F1 O3 P1 Sn1 in P2$_{1}$/c, interstitial F (F$_{i}$), growth conditions most conducive to defect formation; r2SCAN+rVV10 with HSE06 band edges; E$_{form}$ (E$_{F}$ at midgap) 0.82 eV
Bi1 Mg1 O5 V1 in P2$_{1}$/c, H interstitial (H$_{i}$), growth conditions most conducive to defect formation; r2SCAN with HSE06 band edges; E$_{form}$ (E$_{F}$ at midgap) 0.44 eV
Bi1 Br1 O2 Sr1 in Cmcm, Bi-site vacancy (V$_{Bi}$), growth conditions most conducive to defect formation; r2SCAN with HSE06 band edges; E$_{form}$ (E$_{F}$ at midgap) 2.90 eV
Al4 O15 Sc2 Sr6 in C2, substitutional Si on the Al site (Si$_{Al}$), 4c site (0.02, 0.5, 0.23), most favorable growth conditions for this defect; r2SCAN with HSE06 band edges; E$_{form}$ (E$_{F}$ at midgap) -0.97 eV
burpalite (Na$_{2}$CaZrSi$_{2}$O$_{7}$F$_{2}$), substitutional La on the Ca site (La$_{Ca}$), growth conditions most conducive to defect formation; r2SCAN with HSE06 band edges (remark: further charges may be stable); E$_{form}$ (E$_{F}$ at midgap) -0.93 eV
H6 Li1 N3 Na2 in P4$_{2}$/m, substitutional C on the N site (C$_{N}$), Wyckoff site 8k, x = 0.2, y = 0.72, z = 0.34, equilibrated with the competing phases the host would decompose into; r2SCAN with HSE06 band edges; E$_{form}$ (E$_{F}$ at midgap) 2.40 eV
Ge1 Sc2 Se4 in Fd$\bar{3}$m, Sc-site vacancy (V$_{Sc}$), growth conditions most conducive to defect formation; r2SCAN+rVV10 with HSE06 band edges; E$_{form}$ (E$_{F}$ at midgap) -0.16 eV
Be2SeS in I-42d, interstitial H, in the growth that favours it most; r2SCAN with HSE06 band edges; E$_{form}$ (E$_{F}$ at midgap) 2.71 eV
Ca2 O8 Se3 in P$\bar{1}$, interstitial O (O$_{i}$), growth conditions most conducive to defect formation; r2SCAN with HSE06 band edges (remark: further charges may be stable); E$_{form}$ (E$_{F}$ at midgap) 1.12 eV
γ-Ca$_{2}$SiO$_{4}$, substitutional P on the Si site (P$_{Si}$), growth conditions most conducive to defect formation; r2SCAN with HSE06 band edges; E$_{form}$ (E$_{F}$ at midgap) -0.72 eV
Cu3 O1 P1 Se3 in Cm, Se-site vacancy (V$_{Se}$), Wyckoff 2a (1.0, 0, 0.36), at the chemical potential limit that most favors the defect; r2SCAN with HSE06 band edges (remark: further charges may be stable); E$_{form}$ (E$_{F}$ at midgap) 1.38 eV
Ca1 Cu1 N1 in P4$_{2}$/mmc, interstitial N (N$_{i}$), growth conditions most conducive to defect formation; r2SCAN with HSE06 band edges (remark: further charges may be stable); E$_{form}$ (E$_{F}$ at midgap) 3.44 eV
Ba1 F12 Sb2 in P$\bar{1}$, substitutional O on the F site (O$_{F}$), 2i, frac. coords. 0.13 0.46 0.85, growth conditions minimizing the defect's E$_{form}$; r2SCAN+rVV10 with HSE06 band edges (remark: further charges may be stable); E$_{form}$ (E$_{F}$ at midgap) 1.99 eV
CsAu2F7 in C2/c, O on F's site, site 4e at 0 0.68 0.25, in the growth that favours it most; r2SCAN with HSE06 band edges (remark: further charges may be stable); E$_{form}$ (E$_{F}$ at midgap) 1.36 eV
Cl1 Na3 O1 in Pm$\bar{3}$m, Cl-site vacancy (V$_{Cl}$), growth conditions most conducive to defect formation; r2SCAN with HSE06 band edges; E$_{form}$ (E$_{F}$ at midgap) -0.52 eV
As3 N1 Sn2 Zn2 in C2, substitutional O on the As site (O$_{As}$), lattice site 2a (0 0.73 0), host decomposition products as atomic reservoirs; r2SCAN with HSE06 band edges; E$_{form}$ (E$_{F}$ at midgap) 0.95 eV
As2 Zn1 in P4$_{3}$2$_{1}$2, substitutional O on the As site (O$_{As}$), 8b (0.0 0.98 0.87), allowed μ$_{i}$ giving the lowest defect E$_{form}$; r2SCAN with HSE06 band edges; E$_{form}$ (E$_{F}$ at midgap) 2.37 eV
Ba1 O8 P2 Zn2 in P2$_{1}$/c, substitutional N on the O site (N$_{O}$), Wyckoff site 4e at 0.23, 0.08, 0.8, growth conditions giving the lowest defect formation energy; r2SCAN with HSE06 band edges; E$_{form}$ (E$_{F}$ at midgap) 2.30 eV
N6 Sc1 Y5 in C2/m, interstitial Sc (Sc$_{i}$), growth conditions most conducive to defect formation; r2SCAN with HSE06 band edges (remark: further charges may be stable); E$_{form}$ (E$_{F}$ at midgap) 2.10 eV
half-Heusler HfNiSn in F-43m, N on Sn's site, in the growth that favours it most; r2SCAN with HSE06 band edges (remark: further charges may be stable); E$_{form}$ (E$_{F}$ at midgap) 5.71 eV
monoclinic Ga$_{2}$O$_{3}$, substitutional Y on the Ga site (Y$_{Ga}$), 4i, frac. coords. 0.34 0 0.19, growth conditions minimizing the defect's E$_{form}$; r2SCAN with HSE06 band edges; E$_{form}$ (E$_{F}$ at midgap) 1.39 eV
chalcopyrite AgInS2 in I-42d, F on S's site, in the growth that favours it most; r2SCAN with HSE06 band edges; E$_{form}$ (E$_{F}$ at midgap) 0.77 eV
Hf1 O1 S1 in P2$_{1}$3, interstitial Hf (Hf$_{i}$), growth conditions most conducive to defect formation; r2SCAN with HSE06 band edges (remark: further charges may be stable); E$_{form}$ (E$_{F}$ at midgap) 5.30 eV
marcasite-type FeSe$_{2}$ in Pnnm, substitutional Br on the Se site (Br$_{Se}$), growth conditions most conducive to defect formation; r2SCAN with HSE06 band edges; E$_{form}$ (E$_{F}$ at midgap) 2.19 eV
Ir1 P2 in P2$_{1}$/c, substitutional N on the P site (N$_{P}$), Wyckoff site 4e at 0.17, 0.12, 0.81, growth conditions giving the lowest defect formation energy; r2SCAN with HSE06 band edges; E$_{form}$ (E$_{F}$ at midgap) 2.48 eV
CaAl2O4 in P21/c, interstitial H, in the growth that favours it most; r2SCAN with HSE06 band edges; E$_{form}$ (E$_{F}$ at midgap) 0.94 eV
Se8 Sn3 Te1 in R$\bar{3}$m, H interstitial (H$_{i}$), growth conditions most conducive to defect formation; r2SCAN+rVV10 with HSE06 band edges; E$_{form}$ (E$_{F}$ at midgap) 0.95 eV
Ag2 Hg1 I4 in P$\bar{4}$2m, I-site vacancy (V$_{I}$), assuming phase equilibrium with the bulk decomposition products; r2SCAN+rVV10 with HSE06 band edges; E$_{form}$ (E$_{F}$ at midgap) 1.06 eV
Al4SnO7 in Pmn21, In on Sn's site, in the growth that favours it most; r2SCAN with HSE06 band edges; E$_{form}$ (E$_{F}$ at midgap) 1.14 eV
bulk Janus 2H-MoSeS, interstitial Se (Se$_{i}$), growth conditions most conducive to defect formation; r2SCAN+rVV10 with HSE06 band edges; E$_{form}$ (E$_{F}$ at midgap) 3.81 eV
Ag1 Ba1 S3 Sc1 in Pnma, Ba-site vacancy (V$_{Ba}$), growth conditions most conducive to defect formation; r2SCAN with HSE06 band edges; E$_{form}$ (E$_{F}$ at midgap) 0.14 eV
Ca3 Ga2 P4 in C2/c, interstitial Ga (Ga$_{i}$), growth conditions most conducive to defect formation; r2SCAN with HSE06 band edges; E$_{form}$ (E$_{F}$ at midgap) 2.47 eV